First-principles data

We ran MACE-MPA-0 (machine-learned potential) on Ca2BiSb2 (Immm) and found that its lowest optical phonon at the zone centre (negative if imaginary) is 56.78 cm⁻¹.

We ran PBEsol on Ga3Sr2Zn (Cm) and found that its lowest optical phonon at the zone centre (negative if imaginary) is 77.49 cm⁻¹, its electron-phonon coupling constant λ is 0.358 and its electrons' mean free path at 300 K is 6.892 nm.

We ran MACE-MPA-0 (machine-learned potential) on CaCl4K2 (C2/m) and found that its lowest optical phonon at the zone centre (negative if imaginary) is 23.35 cm⁻¹.

When Br2HLa (R3m) is calculated with optB88-vdW, the lowest optical phonon at the zone centre (negative if imaginary) is 97.74 cm⁻¹.

We ran PBEsol on In3Pd2Pt (P-3m1) and found that its lowest optical phonon at the zone centre (negative if imaginary) is 45.89 cm⁻¹.

When SeTe2 (P6_3mc) (at p = 1.5 GPa) is calculated with CHGNet 0.3.0+D3(BJ) (machine-learned potential), the lowest optical phonon at the zone centre (negative if imaginary) is -36.45 cm⁻¹.

When Ca2LaTaSe6 (R-3) is calculated with GAM, the lowest optical phonon at the zone centre (negative if imaginary) is -60.45 cm⁻¹.

When MgHfPd2 (Fm-3m) (+1% biaxial strain in the (111) plane) is calculated with PET-OMat-S (machine-learned potential), the lowest optical phonon at the zone centre (negative if imaginary) is 80.55 cm⁻¹.

When CGe2Si2 (Imm2) is calculated with r²SCAN, the lowest optical phonon at the zone centre (negative if imaginary) is 79.87 cm⁻¹.

We ran HSE06 on delta-AuSn ([1-100] axis strained uniaxially by +3%) and found that its lowest optical phonon at the zone centre (negative if imaginary) is 49.19 cm⁻¹.

We ran PET-MAD-S 1.6 (machine-learned potential) on ordered LaIrGe0.5Si0.5 (P4mm) and found that its lowest optical phonon at the zone centre (negative if imaginary) is 89.38 cm⁻¹.

We ran PET-OMAD-S (machine-learned potential) on L10 IrNb ([100] axis strained uniaxially by -1.5%) and found that its lowest optical phonon at the zone centre (negative if imaginary) is 149.3 cm⁻¹.